crystal, symmetry, system, method, remark, result
BaMgAl₃, "I4̄m2, No. 119", -, DFT-r2SCAN, -, mean Bader basin volume (Ba) 27.9 Å³; mean Bader basin volume (Mg) 8.5 Å³; mean Bader basin volume (Al) 29.9 Å³
SrMnTa₂N₄, "Cmcm, No. 63", -, DFT-r2SCAN, -, mean Bader basin volume (Sr) 14.6 Å³; mean Bader basin volume (Mn) 8.9 Å³; mean Bader basin volume (Ta) 11.2 Å³; mean Bader basin volume (N) 12.3 Å³
half-Heusler ZrRhSb, -, nitrogen dopant on an antimony site (N_{Sb}), r2SCAN with HSE06 band edges, -, emission width at 300 K (hole capture at charge -2) 0.23 eV
Fr₄TcO₅, "I4, No. 79", -, DFT-r2SCAN, -, volume 24.9 Å³/atom
GaAl₄P₂As₃, "I4̄m2, No. 119", -, LAK, -, volume 22.4 Å³/atom
Ti3PtN, I4/mcm, -, DFT-r2SCAN, -, bulk modulus 212 GPa
AgSb5O13, Cmcm, -, DFT-r2SCAN, -, "rms displacement at 298 K (O, a) 0.089 Å; rms displacement at 298 K (O, b) 0.079 Å; rms displacement at 298 K (O, c) 0.082 Å"
SrCoF4, I41/a, -, r2SCAN+U, -, largest spin moment within a sphere 2.58 μB
CsTcO4, Pnma, holes, HSE06 + SOC, "The holes are so heavy that they may hop rather than move in bands, which the calculation assumes", Seebeck coefficient at 600 K (doping 1e+18 per cm³) 872 μV/K; Seebeck coefficient at 600 K (doping 1e+19 per cm³) 674 μV/K; Seebeck coefficient at 600 K (doping 1e+20 per cm³) 475 μV/K; Seebeck coefficient at 600 K (doping 1e+21 per cm³) 278 μV/K
C₁₁H₁₁N₃O₂S, "P1̄, No. 2", -, r2SCAN+rVV10, -, gap slope with pressure -158 meV/GPa; computed gap slope with log volume 1.90 eV; computed least direct gap slope with log volume 1.79 eV; hydrostatic bulk modulus 12.0 GPa
Ba₂HFBr₂, "P4̄m2, No. 115", -, DFT-HSE06, -, formation energy -2.47 eV/atom
Hf₂TaN₃, "P6₃/mmc, No. 194", -, DFT-r2SCAN, -, width of the hyperbolic range of photon energy 0.00 eV; chroma C* 0.0; lightness L* 85; redness a* 0.00; yellowness b* 0.0; least plasma energy over polarisations 2.53 eV
TiVMo₂O₆, "R3, No. 146", -, r2SCAN+U, -, effective density of valence states at 300 K 1.8e+20 per cm³; distance to the next valence band of its spin 0.05 eV; distance to the valence top of the other spin 0.82 eV
V13Mn3, Amm2, -, DFT-r2SCAN, -, states at the Fermi level per eV per atom of its element (V 3d) 0.83; states at the Fermi level per eV per atom of its element (Mn 3d) 0.62
TlNbCl₆, "C2/c, No. 15", -, r2SCAN+rVV10, -, electron density of states mass 1.7 m_e; effective density of conduction states at 300 K 5.8e+19 per cm³; distance to the next conduction band 0.12 eV; hole mass 5.8 m_e; hole density of states mass 14 m_e; effective density of valence states at 300 K 1.3e+21 per cm³
MgAu₇Al₂, "I4/mmm, No. 139", -, DFT-r2SCAN, -, quadrupole coupling size (Al) 2.74 MHz; highest NQR line (Al) 0.823 MHz
Cu₅Te₂F, "P321, No. 150", -, r2SCAN+rVV10, -, computed band gap 0.00 eV
Rb₂ScSi₄O₁₀F, "I4/m, No. 87", at 300 K, DFT-r2SCAN, -, isochoric heat capacity 1.92 MJ/(m³ K)
Sr₂AgIn₃Sn₄, "P4̄m2, No. 115", -, DFT-r2SCAN, -, mean interband ε2 from 800 to 2500 nm 20
Y₃BiO₇, "P1̄, No. 2", -, DFT-r2SCAN, -, highest polar longitudinal frequency 665 cm-1
"F-43m CuI(100) on F-43m GaSb(100), fit 2", -, -, DFT-HSE06, not checked against measurements, valence offset (film less substrate) -0.16 eV; conduction offset (film less substrate) 1.74 eV
In₇RhGeO₈, "F4̄3m, No. 216", at 300 K, DFT-r2SCAN, -, lattice thermal conductivity 5.7 W/(m K); isotopically pure lattice thermal conductivity 5.7 W/(m K); lattice thermal conductivity in 100 nm grains 3.0 W/(m K); lattice thermal diffusivity 2.5 mm²/s; isochoric heat capacity 2.26 MJ/(m³ K); heat capacity weighted anharmonic linewidth percent of frequency 3.5
C₁₂H₁₂Cl₄Cu₂N₆, "C2/c, No. 15", -, r2SCAN+rVV10, -, energy above hull 215 meV/atom; cohesive energy 4.70 eV/atom; density 2.06 g/cm³
Au₂Al, "Pnma, No. 62", -, DFT-r2SCAN, -, elastic constant (C11) 189 GPa; elastic constant (C12) 111 GPa; elastic constant (C13) 102 GPa; elastic constant (C22) 159 GPa; elastic constant (C23) 122 GPa; elastic constant (C33) 218 GPa